Computed values

According to r2SCAN, orthorhombic SrNiGe2(110) (#63) (remark: on (110), C next to Sr, H to Ge and Sr) has a r2SCAN activation energy for dissociation of adsorbed CH4 of 1.23 eV, a dissociative adsorption barrier of gas-phase CH4 (r2SCAN) of 1.062 eV, a r2SCAN final-state (FS) energy of CH4 split into neighbouring adsorbates of 0.80 eV and a transition-state (TS) energy for CH4 splitting at the r2SCAN level of 1.06 eV.